Calculated properties

| crystal | space group | functional | result |
|---|---|---|---|
| In₂Cu₂NiAuTi₂ | P4̄m2 | HSE12s+SOC | unit cell volume (Z = 1) 123.7 Å³ |
| Al₃Pd₇ | C2/m | PET-OMat-S (machine-learned potential) | volume of the conventional unit cell 295.9 Å³; number of atoms in the cell 20 |